DFT results

Bi$_2$SnTe$_4$(0001) surface (R$\bar{3}$m, no. 166) by band alignment in G0W0 (on r2SCAN's bands) => surface ionisation energy by G0W0 at the most stable face 5.49 eV, surface electron affinity by G0W0 4.66 eV
LiCN (Pnma), (011) surface by band alignment in G0W0 (on r2SCAN's bands) (remark: about 0.3 eV more on a face of like energy) => surface ionisation energy by G0W0 at the most stable face 10.07 eV, surface electron affinity by G0W0 at the most stable face 0.61 eV